DFT results

When F6 Fe1 Li2 (P4_2/mnm) is calculated with r²SCAN+U, the mean Bader charge (Li) is 0.92 e, the mean Bader charge (Fe) is 2.26 e and the mean Bader charge (F) is -0.68 e.
When Mg1 O1 Y2 Zr1 (P4/mmm) is calculated with r2SCAN, the mean Bader charge (Y) is 1.03 e, the mean Bader charge (Mg) is 0.63 e, the mean Bader charge (Zr) is -1.10 e and the mean Bader charge (O) is -1.60 e.
We ran r²SCAN+rVV10 on Cs2K3CuSb2 (R-3m) and found that its mean Bader charge (Cs) is 0.65 e, its mean Bader charge (K) is 0.73 e, its mean Bader charge (Cu) is -0.31 e and its mean Bader charge (Sb) is -1.59 e.
We ran r²SCAN+rVV10 on Ge1 Se4 Sn3 (P2/c) and found that its mean Bader charge (Sn) is 0.92 e, its mean Bader charge (Ge) is 0.70 e and its mean Bader charge (Se) is -0.86 e.